Computed values

cubic antiperovskite Li₃OCl by PBEsol → unit cell volume (5 atoms) 56.60 Å³, volume per atom 11.32 Å³
SrAg2Si2 (I4/mmm) by PBE → unit cell volume 205.3 Å³, number of formula units Z 2